DFT results

Ga₇Sn [I4/mmm, no. 139] by r2SCAN meta-GGA → hyperbolic bandwidth 0.00 eV, average interband contribution to Im(ε) in the 800–2500 nm range 57